Simulation summary

orthorhombic Ti3C in Immm by DFT (r2SCAN) -> net magnetic moment 0.00 μB/formula unit